First-principles data

1. BaHfV2O8 [#164], p-type transport: HSE06+SOC (PF/τ)_max (300 K) 8.0 ×10¹⁰ W/(m K² s), (PF/τ)_max (600 K) 22 ×10¹⁰ W/(m K² s), (PF/τ)_max (900 K) 33 ×10¹⁰ W/(m K² s)
2. Ti4SnC2As [#187]: DFT-r2SCAN mean Bader charge on titanium atoms 1.55 e, mean Bader charge on tin atoms -0.88 e, mean Bader charge on carbon atoms -2.06 e, mean Bader charge on arsenic atoms -1.19 e
3. ZnBeTe2 [P-4m2]: DFT-r2SCAN maximum directional lattice thermal conductivity at 300 K from the Boltzmann transport equation with r2SCAN 21.27 W/m·K
4. Ta2CoP [#38]: DFT-r2SCAN DOS near EF (about ±0.2 eV) 0.862 states/eV per atom, average Fermi velocity 2.908 10⁵ m/s, direction-averaged ωp 4.154 eV, (ρλ)_avg over directions 9.510 10⁻¹⁶ Ω m²
5. Ba3Pt8Sn [#160]: DFT-r2SCAN R at λ = 450 nm 50 %, R at λ = 550 nm 52 %, R at λ = 633 nm 51 %, R at λ = 650 nm 51 %
6. Rb2BaThS4 [#10]: PET-OMat-S+D3(BJ) (machine-learned potential) lowest zone-center optical phonon frequency (negative if imaginary) 47.15 cm-1
7. Pd3PtAg2S6 [P-3m1], at 4 GPa: B1WC theoretical electronic band gap 1.0 eV
8. NiTi(PO4)2 [#11]: DFT-HSE06 theoretical electronic band gap 4.2 eV
9. Ag3CdCl6 [#14]: DFT-HSE06 theoretical spin-resolved band gap (one channel) 3.29 eV
10. Ac(SeO3)Cl [#62]: DFT-r2SCAN size of the Cl NMR quadrupolar coupling CQ 6.00 MHz, highest nuclear quadrupole resonance frequency of chlorine 3.07 MHz
11. Sr3ScP3 [#14], Li atom occupying a Sr lattice site, 4e site (0.31, 0.74, 0.79): r²SCAN+rVV10 with HSE06 band edges number of singly occupied orbitals in the +3 charge state 0.00, number of singly occupied orbitals in the 0 charge state 1, number of singly occupied orbitals in the -1 charge state 0.00
12. SnV2O6 [C2/c]: DFT-HSE06 E_form -2.1 eV atom⁻¹
13. ScPd7Ga2 [#139]: DFT-r2SCAN modulus of rigidity 49.0 GPa, modulus of elasticity in tension 133 GPa, transverse contraction ratio 0.35, mass density 9.61 g cm⁻³, incompressibility K 151 GPa, A^U 0.30
14. GdNi7O12 [Im-3]: r²SCAN+U ⟨V_Bader⟩(Gd) 13.0 Å³, ⟨V_Bader⟩(Ni) 7.7 Å³, ⟨V_Bader⟩(O) 10.0 Å³
15. Ni5Co2SiGe3 [#156]: MACE-MPA-0 (machine-learned potential) volume 12 A^3/atom
16. α-MnTe [P63/mmc]: DFT-r2SCAN in-plane (ab) hole effective mass 0.22 mₑ, c-axis hole mass mh,c 0.67 mₑ [experimental value: hole mass = 0.25 m_e (hexagonal, in the basal plane), hole mass = 1 m_e (hexagonal, along c, 80 K, p-type, low resistivity, infrared reflectance)]
17. Ca2Ni4Ga3Si [#115]: DFT-r2SCAN d ln μ/d ln V of the magnetic moment μ 3.00, incompressibility K 100 GPa
18. platinum ditelluride [#194]: DFT (LDA) (remark: doubtful: it includes the strain energy of another functional's geometry) relative energy (octahedral 1T polymorph taken as zero) 283.9 meV atom⁻¹
19. Cu6InO8Cl [#225]: DFT-r2SCAN free-carrier plasma energy without interband screening 1.38 eV, αs (opaque sample) 72 %, T_lum (film thickness 10 nm) 52 %, average imaginary part of the interband relative permittivity (800–2500 nm) 6.6
20. Sc3TeSe [#11]: DFT-r2SCAN Vzz(Te) 13.1 ×10²¹ V/m², asymmetry parameter η of the Te EFG tensor 0.02, Vzz(Se) 4.90 ×10²¹ V/m², asymmetry parameter η of the Se EFG tensor 0.39
21. CeP2S6 [#84]: r²SCAN+rVV10 Vzz(Ce) 8.38 ×10²¹ V/m², asymmetry parameter η of the Ce EFG tensor 0.00, Vzz(P) 1.08 ×10²¹ V/m², asymmetry parameter η of the P EFG tensor 0.03
22. Cu2FeO4 [#141]: r²SCAN+U Fermi-level density of states 0.36 per eV per atom
23. Na2Ti(OH)6 [#148]: r²SCAN+rVV10 Vzz(Na) 0.56 ×10²¹ V/m², asymmetry parameter η of the Na EFG tensor 0.00, size of the Na NMR quadrupolar coupling CQ 1.40 MHz, highest nuclear quadrupole resonance frequency of sodium 0.699 MHz, Vzz(Ti) 0.22 ×10²¹ V/m², asymmetry parameter η of the Ti EFG tensor 0.00
24. HfMnRuIr [#216]: DFT-r2SCAN saturation magnetization 0.80 T, degree of spin polarisation at the Fermi energy 82 %
25. NbZnGa2 [#123]: DFT-r2SCAN ⟨V_Bader⟩(Nb) 15.6 Å³, ⟨V_Bader⟩(Zn) 14.1 Å³, ⟨V_Bader⟩(Ga) 15.8 Å³
26. SrRhCuSb2 [#129]: DFT-r2SCAN occupation n_5p per Sb atom 3.8, centroid of the occupied Sb 5p PDOS (EF = 0) -3.31 eV
27. Al2Cr2C3 [#12]: SevenNet-l3i5 (machine-learned potential) E_form 0.1 eV atom⁻¹
28. Tl2GeOS2 [#2]: r²SCAN+rVV10 electron effective mass at 24° from the normal to the ac plane 0.32 mₑ, electron effective mass at 17° from the a axis 0.71 mₑ, electron effective mass along an axis tilted 22 degrees from [1−1−1] 1.2 mₑ
29. Sn4TeS3 [#6]: r²SCAN and r²SCAN+rVV10 total (electronic + ionic) dielectric constant 33
30. Pt2GeO6 [C2/m]: r²SCAN+rVV10 slope of Eg versus pressure 1.2 meV/GPa, theoretical dE_g/d ln V -0.06 eV, theoretical aV (lowest direct gap) 0.25 eV, incompressibility K 53.7 GPa
31. Ta5Ge3 [I4/mcm]: DFT-r2SCAN free-carrier plasma energy without interband screening 2.55 eV, smallest principal value of unscreened ħω_p 2.32 eV, lowest volume plasmon energy Ep 21.66 eV, αs (opaque sample) 45 %, T_lum (film thickness 10 nm) 20 %, width of the photon-energy range with hyperbolic dispersion 0.00 eV
32. amorphous Si0.435Al0.405Y0.16OxNy (N/(N+O) = 0.25): DFT-r2SCAN (remark: a learned potential made the glass) energy of formation -2.628 eV atom⁻¹